Ta3WMn4 [Im-3m, No. 229] was studied in r2SCAN, where its E_f equals -0.03 eV atom⁻¹.
PtTe [R-3m] was studied in optB86b-vdW, where its E_f equals -0.31 eV atom⁻¹.
Within BEEF-vdW, L21 Ni2ZrAl is found to have an E_f of -0.62 eV atom⁻¹.
Within r2SCAN, Sc4Pd5Ag [P4/mmm, No. 123] is found to have an E_f of -0.82 eV atom⁻¹.